Computed values

Ir4Cd3Si (space group I4/mmm) was studied in PET-MAD-S 1.6 (machine-learned potential) (remark: without LO-TO splitting), where its highest zone-center phonon frequency equals 259 cm-1.